Calculated properties

crystal	space group	functional	energy above hull (E_hull) [meV/atom]	cohesive energy of the solid [eV atom⁻¹]	density of states at the Fermi energy [per eV per atom]	unrenormalized Sommerfeld coefficient γ0 [mJ/(mol K²)]	volumetric mass density [g cm⁻³]
Co3Al2B2	Cmmm	r²SCAN	46	5.16	0.29	4.83	6.20